formula; space group; case; method; remark; Seebeck coefficient S at T = 600 K and doping concentration 1e+18 cm⁻³ [uV/K]; Seebeck coefficient S at T = 600 K and doping concentration 1e+19 cm⁻³ [uV/K]; Seebeck coefficient S at T = 600 K and doping concentration 1e+20 cm⁻³ [uV/K]; Seebeck coefficient S at T = 600 K and doping concentration 1e+21 cm⁻³ [uV/K]
LiSrSb; Pnma; electrons; HSE06+SOC; -; -556; -361; -192; -72
zabuyelite (Li₂CO₃); C2/c, No. 15; holes; HSE06+SOC; The holes are so heavy that they may hop rather than move in bands, which the calculation assumes; 862; 663; 464; 265
triclinic Ca₃SiO₄Br₂; P1̄, No. 2; holes; r2SCAN+SOC; -; 739; 541; 344; 156
monoclinic C₈H₁₀CdK₂N₂; C2/c, No. 15; n-type conduction; r2SCAN+SOC; -; -729; -531; -333; -136